First-principles data

r²SCAN run on MoC (molybdenum carbide) [#156] finished: cell volume = 238.9 Å³, number of atoms in the cell = 20